{"formula": "Ge2Sb2S5", "sg": "P-3m1", "xc": "DFT (LDA)", "unit cell volume [Å³]": 188.3, "number of formula units Z": 1}